{"formula": "orthorhombic SnAg2Te2S", "sg": "Cmc2_1, No. 36", "xc": "r2SCAN+rVV10", "net moment [μB per formula unit]": 0.00}
{"formula": "monoclinic Ta3TiS8", "sg": "P2/m, No. 10", "xc": "vdW-DF-cx", "net moment [μB per formula unit]": 0.00}
{"formula": "hexagonal Co3Mn3AsP2", "sg": "P-62m, No. 189", "xc": "PBE", "remark": "another spin order may be lower", "net moment [μB per formula unit]": 9.23}
{"formula": "MnV2O6", "sg": "C2/m", "xc": "PBEsol", "net moment [μB per formula unit]": 5.00}
{"formula": "orthorhombic IrRh2Li", "sg": "Imm2, No. 44", "xc": "PBE", "net moment [μB per formula unit]": 0.00}
{"formula": "Cu2PO4", "sg": "I-42m", "xc": "r2SCAN", "net moment [μB per formula unit]": 1.00}
{"formula": "Li2Zn(CO3)2", "sg": "R-3", "xc": "r2SCAN+rVV10", "net moment [μB per formula unit]": 0.00}
{"formula": "monoclinic Ca3Sr2Ge4", "sg": "P2_1/c, No. 14", "xc": "r2SCAN", "net moment [μB per formula unit]": 0.51}
{"formula": "monoclinic NiCu3RuCoW2", "sg": "C2/m, No. 12", "xc": "HSEsol", "remark": "another spin order may be lower", "net moment [μB per formula unit]": 4.12}
{"formula": "pyroxene-type GaBiO3", "xc": "HSE06+D3", "net moment [μB per formula unit]": 0.00}
{"formula": "K3MnFeS4", "sg": "P212121", "xc": "r2SCAN+rVV10", "net moment [μB per formula unit]": 0.00}
{"formula": "NiC2N2H8(C2O4)", "sg": "C2/m", "xc": "r2SCAN+rVV10", "net moment [μB per formula unit]": 0.00}
{"formula": "monoclinic MgPb15O16", "sg": "Cm, No. 8", "xc": "HSE06+D3", "net moment [μB per formula unit]": 0.00}
{"formula": "monoclinic Bi4Tl7Cs3", "sg": "C2/m, No. 12", "xc": "r2SCAN+rVV10", "net moment [μB per formula unit]": 0.00}
{"formula": "tetragonal LiCsCl2", "sg": "P4/mmm, No. 123", "xc": "r2SCAN", "net moment [μB per formula unit]": 0.00}
{"formula": "orthorhombic GaLaSr2S5", "sg": "Fmmm, No. 69", "xc": "r2SCAN", "net moment [μB per formula unit]": 0.00}